DFT results

Compound & Space group & Method & Remark & Result & experimental value \\
\hline
CsNaU2O7 & P4/mmm & r²SCAN & - & energy above the ground-state hull 56 meV atom⁻¹; E_coh per atom 5.94 eV atom⁻¹; volumetric mass density 6.30 g/cc; formation energy E_f calculated with spin–orbit coupling (SOC) -3.017 eV atom⁻¹ & - \\
Na2NbPN4 & I-4 & r²SCAN & - & energy above the ground-state hull 37 meV atom⁻¹; E_coh per atom 4.75 eV atom⁻¹; volumetric mass density 3.47 g/cc & - \\
1212-type TlSr2YCu2O7 & - & r²SCAN & - & energy above the ground-state hull 0.0 meV atom⁻¹; E_coh per atom 4.99 eV atom⁻¹; volumetric mass density 6.82 g/cc; formation energy E_f calculated with spin–orbit coupling (SOC) -2.098 eV atom⁻¹ & - \\
CsK2Au3 & P4/mmm & r²SCAN & - & energy above the ground-state hull 29 meV atom⁻¹; E_coh per atom 2.43 eV atom⁻¹; volumetric mass density 6.76 g/cc; formation energy E_f calculated with spin–orbit coupling (SOC) -0.260 eV atom⁻¹ & - \\
C5H4O3 & P21/c & r²SCAN+rVV10 & - & energy above the ground-state hull 250 meV atom⁻¹; E_coh per atom 5.16 eV atom⁻¹; volumetric mass density 1.65 g/cc & - \\
RbHoSe2 & R-3m & r²SCAN+rVV10 & 4f levels left out & energy above the ground-state hull 0.0 meV atom⁻¹; volumetric mass density 5.71 g/cc & - \\
NaYVO4F & C2/m & r²SCAN & - & energy above the ground-state hull 37 meV atom⁻¹; E_coh per atom 5.93 eV atom⁻¹; volumetric mass density 3.86 g/cc & - \\
GaCl3 & C2/m & r²SCAN+rVV10 & - & energy above the ground-state hull 0.0 meV atom⁻¹; E_coh per atom 3.10 eV atom⁻¹; volumetric mass density 2.57 g/cc & GaCl3 (phase not stated): cohesive energy 2.97 eV per atom (heats of formation); GaCl3 (triclinic, P-1): density 2.47 g/cm³ \\
Ag3SiF7 & Cm & r²SCAN & - & energy above the ground-state hull 26 meV atom⁻¹; E_coh per atom 3.97 eV atom⁻¹; volumetric mass density 5.65 g/cc & - \\
C19H11Cl2CuN3OS2 & P-1 & r²SCAN+rVV10 & - & energy above the ground-state hull 285 meV atom⁻¹; E_coh per atom 5.24 eV atom⁻¹; volumetric mass density 1.83 g/cc & - \\
KAgO2 & Pmmm & r²SCAN & - & energy above the ground-state hull 0.0 meV atom⁻¹; E_coh per atom 3.13 eV atom⁻¹; volumetric mass density 4.75 g/cc & - \\
K3Ir2H9 & P63/mmc & r²SCAN & - & energy above the ground-state hull 0.0 meV atom⁻¹; E_coh per atom 3.10 eV atom⁻¹; volumetric mass density 4.19 g/cc; formation energy E_f calculated with spin–orbit coupling (SOC) -0.400 eV atom⁻¹ & - \\
CaHgP2O7 & P-1 & r²SCAN & - & energy above the ground-state hull 0.0 meV atom⁻¹; E_coh per atom 5.01 eV atom⁻¹; volumetric mass density 5.08 g/cc; formation energy E_f calculated with spin–orbit coupling (SOC) -2.350 eV atom⁻¹ & - \\
Na3Sc2IrO6 & C2/m & r²SCAN & - & energy above the ground-state hull 23 meV atom⁻¹; E_coh per atom 5.41 eV atom⁻¹; volumetric mass density 5.49 g/cc; formation energy E_f calculated with spin–orbit coupling (SOC) -2.463 eV atom⁻¹ & - \\
K5H4Br & R-3m & r²SCAN+rVV10 & - & energy above the ground-state hull 19 meV atom⁻¹; E_coh per atom 2.17 eV atom⁻¹; volumetric mass density 1.86 g/cc & - \\
Pb5V3O12F & P63/m & r²SCAN & - & energy above the ground-state hull 0.0 meV atom⁻¹; E_coh per atom 5.13 eV atom⁻¹; volumetric mass density 6.95 g/cc; formation energy E_f calculated with spin–orbit coupling (SOC) -2.041 eV atom⁻¹ & - \\
FeF2·2H2O & C2/m & r²SCAN+U+rVV10 & - & energy above the ground-state hull 0.0 meV atom⁻¹; volumetric mass density 2.81 g/cc & - \\
AsSeS & C2/m & r²SCAN+rVV10 & - & energy above the ground-state hull 110 meV atom⁻¹; E_coh per atom 2.98 eV atom⁻¹; volumetric mass density 4.54 g/cc & - \\
PbIn2NpBr8 & P2/m & r²SCAN+U & - & energy above the ground-state hull 120 meV atom⁻¹; volumetric mass density 4.65 g/cc & - \\
Rb4LaCe3S8 & R-3m & r²SCAN+rVV10 & - & energy above the ground-state hull 0.0 meV atom⁻¹; E_coh per atom 4.97 eV atom⁻¹; volumetric mass density 4.03 g/cc & - \\
FrHg5Cl11 & C2/m & r²SCAN+rVV10 & - & energy above the ground-state hull 0.0 meV atom⁻¹; volumetric mass density 5.62 g/cc; formation energy E_f calculated with spin–orbit coupling (SOC) -1.032 eV atom⁻¹ & - \\
K2Li2PuO4 & C2/m & r²SCAN+U & - & energy above the ground-state hull 18 meV atom⁻¹; volumetric mass density 5.20 g/cc & - \\
PrDyO2(OH)2 & Pm & r²SCAN & 4f levels left out & energy above the ground-state hull 13 meV atom⁻¹; volumetric mass density 6.40 g/cc & - \\
rock-salt CaSe & Fm-3m & r²SCAN+rVV10 & - & energy above the ground-state hull 0.0 meV atom⁻¹; E_coh per atom 4.79 eV atom⁻¹; volumetric mass density 3.83 g/cc & cohesive energy 4.02 eV per atom (heats of formation), density 3.8 g/cm³ (cubic, 298 K) \\
anti-Ruddlesden–Popper Ba4As2O & I4/mmm & r²SCAN+rVV10 & - & energy above the ground-state hull 0.0 meV atom⁻¹; E_coh per atom 4.36 eV atom⁻¹; volumetric mass density 5.23 g/cc & - \\
C11H13Cl2N3O8 & P21 & r²SCAN+rVV10 & - & energy above the ground-state hull 630 meV atom⁻¹; E_coh per atom 4.33 eV atom⁻¹; volumetric mass density 1.74 g/cc & - \\
KAg3Mg4F12 & Im-3 & r²SCAN & - & energy above the ground-state hull 2 meV atom⁻¹; E_coh per atom 4.32 eV atom⁻¹; volumetric mass density 4.73 g/cc & - \\
Rb3InV2O8 & P-3m1 & r²SCAN & - & energy above the ground-state hull 0.0 meV atom⁻¹; E_coh per atom 5.02 eV atom⁻¹; volumetric mass density 4.28 g/cc & - \\
TlBe2WF8 & R-3 & r²SCAN+U & - & energy above the ground-state hull 30 meV atom⁻¹; volumetric mass density 5.49 g/cc & - \\
CsAlP2Se2S5 & C2 & r²SCAN+rVV10 & - & energy above the ground-state hull 7 meV atom⁻¹; E_coh per atom 3.66 eV atom⁻¹; volumetric mass density 3.13 g/cc & - \\
Al5As3S3 & Pmm2 & r²SCAN & - & energy above the ground-state hull 25 meV atom⁻¹; E_coh per atom 4.10 eV atom⁻¹; volumetric mass density 3.01 g/cc & - \\
BaAl4O7 & Pnma & r²SCAN & - & energy above the ground-state hull 17 meV atom⁻¹; E_coh per atom 6.33 eV atom⁻¹; volumetric mass density 3.63 g/cc & - \\